DFT results

Within hybrid DFT (HSE06), a vacant O site in BaAl2O7B2 [R32, rhombohedral] (site 18f at 0.03 0.57 0.93) is found to have a (+2/0) thermodynamic transition level above the valence band edge of 2.64 eV, a (+2/0) thermodynamic transition level below the conduction band edge of 3.74 eV, a (0/−1) thermodynamic transition level above the valence band edge of 6.13 eV and a (0/−1) thermodynamic transition level below the conduction band edge of 0.26 eV. LuCoO3 perovskite [Pnma] was studied in hybrid DFT (HSE06), where its theoretical E_g (direct) equals 3.28 eV and its theoretical SOC-corrected band gap equals 3.21 eV. ScAuIn [P-62c] was studied in DFT (r2SCAN), where its color coordinate L* equals 80, its redness (a*) equals -3, its b* equals 10 and its metric chroma C*_ab equals 10. Within hybrid DFT (HSE06), SrCu2(TeO3)2Cl2 [P21] is found to have a theoretical band gap of 3.39 eV. Within r2SCAN+rVV10, a (001)-oriented surface of CrPS4 [C2/m, monoclinic] (terminated by 2 S, with S beneath) is found to have a specific surface energy of 0.15 J m-2. Within DFT (r2SCAN), LaCa [P4/nmm, tetragonal] is found to have a logarithmic derivative of the magnetic moment with respect to volume of 1.62 and a bulk modulus (K) of 20.1 GPa. Within r2SCAN+U+rVV10, MnMgK2Br6 [P2_1/c, monoclinic] is found to have a d_NN(Mg–Br) of 2.67 angstrom, a d_NN(Mn–Br) of 2.69 angstrom and a d_NN(K–Br) of 3.24 angstrom. Cu3Ni2Hf3 [P-62m, hexagonal] was studied in DFT (r2SCAN), where its bulk resistivity times mean free path along the axis where the product is largest equals 21.3 ×10⁻¹⁶ Ω m².